DFT results

rhombohedral ZrNTe (R-3m)
functional: r2SCAN
volume of the unit cell (hexagonal axes): 384.1 Å³
number of atoms in the cell: 18
volume per atom: 21.34 Å³

1T-NbTe2
functional: r2SCAN+D3(BJ)
volume of the unit cell: 80.72 Å³
number of atoms in the cell: 3
volume per atom: 26.91 Å³

orthorhombic Mg2Hg3Se4Te (Imm2)
functional: HSE06
volume of the unit cell: 589.3 Å³
number of formula units Z: 2

orthorhombic Ta2Nb2CN3 (Amm2)
functional: r2SCAN
volume of the unit cell: 175.4 Å³
number of atoms in the cell: 16

rhombohedral thallium indium fluoride (TlInF6) (R-3)
functional: MACE-MPA-0 (machine-learned potential)
volume of the unit cell (hexagonal axes, Z = 3): 406.1 Å³

CrCoGe (P63/mmc)
functional: mBEEF
remark: doubtful
volume of the unit cell (Z = 2): 74.09 Å³

triclinic molybdenum oxide (Mo19O49) (P1)
functional: r2SCAN+U
volume of the unit cell (Z = 1): 1203 Å³

tetragonal TiGeO4 (I-4m2)
functional: PBEsol
volume of the unit cell: 132.7 Å³
number of atoms in the cell: 12
volume per atom: 11.06 Å³

orthorhombic molybdenum tungsten sulfide (MoW2S9) (Cmmm)
functional: PBEsol
volume of the unit cell: 654.5 Å³
number of formula units Z: 2
volume per atom: 27.27 Å³

tetragonal hafnium oxide (HfO2) (P4_2/nmc)
functional: PW91
volume of the unit cell (Z = 2): 67.56 Å³

monoclinic magnesium cadmium zinc oxide (MgCd2Zn3O6) (Cm)
functional: PBEsol
volume of the unit cell: 317.4 Å³
number of atoms in the cell: 24

L12 Fe3Al (Pm-3m)
functional: MACE-MPA-0 (machine-learned potential)
volume of the unit cell (Z = 1): 47.39 Å³